{"compound": "Zr3Co2In7", "space_group": "Cmmm", "method": "r2SCAN meta-GGA", "closest Co–In contact distance [Å]": 2.59, "closest Zr–Co contact distance [Å]": 2.67, "closest Zr–In contact distance [Å]": 3.02}